{"formula": "MnCu3Al4", "sg": "#123", "xc": "DFT (r2SCAN)", "second-order elastic constant C11 [GPa]": 183, "second-order elastic constant C12 [GPa]": 91.6, "second-order elastic constant C13 [GPa]": 122, "second-order elastic constant C33 [GPa]": 134, "second-order elastic constant C44 [GPa]": 109, "second-order elastic constant C66 [GPa]": 95.6}